Simulation summary

We ran OFR2 on Mg5ZnTe6 (P-31m) and found that its ΔHf is -0.78 eV per atom.

We ran MS-PBEl on Nb4B2SnSe (P-6m2) (remark: doubtful: it includes the strain energy of another functional's geometry) and found that its ΔHf is -0.60 eV per atom.

We ran DFT-PBEsol on tetragonal ordered Si0.25Ge0.75 (I-42d, No. 122) and found that its ΔHf is 0.01 eV per atom.

When monoclinic Cu2CdSnSeTe3 (Cm, No. 8) is calculated with DFT-HSE06, the ΔHf is -0.38 eV per atom.

When a statistically disordered mixed crystal of YPdxNi1−xAl (x = 0.762) (P-62m, No. 189) is calculated with DFT-r2SCAN, the ΔHf is -0.83 eV per atom.

When orthorhombic K2Th2S5 (Cmce, No. 64) is calculated with r2SCAN+rVV10, the ΔHf is -2.08 eV per atom.

We ran DFT-r2SCAN on monoclinic Y2Zn2O5 (Pc, No. 7) and found that its ΔHf is -2.80 eV per atom.

When monoclinic ZnAlGeN3 (P21, No. 4) is calculated with DFT-r2SCAN, the ΔHf is -0.75 eV per atom.

When monoclinic La3GaAl3 (C2/m, No. 12) is calculated with DFT-r2SCAN, the ΔHf is -0.50 eV per atom.

When rhombohedral LuSc2Ga2N5 (R-3m, No. 166) is calculated with DFT-r2SCAN, the ΔHf is -1.31 eV per atom.

When TlAg2VS4 (I-42m) is calculated with DFT-r2SCAN, the ΔHf is -0.56 eV per atom.

We ran revPBE+D3 on C15 CePt2 and found that its ΔHf is -0.91 eV per atom.

When trigonal Mg5HgSe4Te2 (P3m1, No. 156) is calculated with DFT-HSE06, the ΔHf is -1.10 eV per atom.

When Mg2Co2Sn (P4/mbm) is calculated with DFT-HSE06 (remark: doubtful: it relaxed to a cell whose proportions differ from the given one's by over 8%), the ΔHf is 0.01 eV per atom.

When tetragonal LiZnAsS4 (I-4, No. 82) is calculated with DFT-r2SCAN, the ΔHf is -0.64 eV per atom.

When orthorhombic Ba2Zn3Si (Fmmm, No. 69) is calculated with DFT-r2SCAN, the ΔHf is -0.32 eV per atom.

We ran DFT-r2SCAN on Ta (Pmma) and found that its ΔHf is 0.04 eV per atom.

We ran DFT-HSE06 on tetragonal LaAu2ZnAl (I-4m2, No. 119) (remark: doubtful: it includes the strain energy of another functional's geometry) and found that its ΔHf is -0.68 eV per atom.

When tetragonal TiMnIrAl (I-4m2, No. 119) is calculated with DFT-r2SCAN, the ΔHf is -0.74 eV per atom.

When Ca3GeSe4 (Pmm2) is calculated with r2SCAN+rVV10, the ΔHf is -1.78 eV per atom.

We ran DFT-r2SCAN on rhombohedral K3Sc3HfS8 (R-3m, No. 166) and found that its ΔHf is -2.02 eV per atom.

When monoclinic LiBa2ZnFeN3 (Cc, No. 9) is calculated with DFT-r2SCAN, the ΔHf is -0.52 eV per atom.

We ran MACE-MPA-0 (machine-learned potential) on tetragonal HfNi2Cu (P4/mmm, No. 123) and found that its ΔHf is -0.31 eV per atom.

We ran PET-OMat-S (machine-learned potential) on Mn3Ni2Cu (P3m1) and found that its ΔHf is 0.04 eV per atom.